## HgNa (I4/mmm, tetragonal)
r²SCAN results
ωp,mid/ωp,max (principal values): 1

## NaSb (P4/mmm, tetragonal)
r²SCAN results
ωp,mid/ωp,max (principal values): 1

## Ca2Sn (P63/mmc)
r2SCAN+rVV10 results
remark: only rough, in a semimetal
ωp,mid/ωp,max (principal values): 0.94

## Hg4TaCl6 (P-31m)
r2SCAN+rVV10 results
ωp,mid/ωp,max (principal values): 1

## Zr2Ba2O5 (P4/mmm, tetragonal)
r²SCAN results
ωp,mid/ωp,max (principal values): 0.67
mean imaginary relative permittivity ε″ due to interband transitions in the 800–2500 nm range: 5.9
average C_abs/V of a small sphere in water (λ = 700–1350 nm): 8.1 μm² per μm³
average C_abs/V of a small sphere in water (λ = 400–700 nm): 14.3 μm² per μm³

## Au5Mg4LiGe5 (Imm2, orthorhombic)
r²SCAN results
ωp,mid/ωp,max (principal values): 0.95

## K2SbTe3 (P4/nmm)
r2SCAN+rVV10 results
ωp,mid/ωp,max (principal values): 1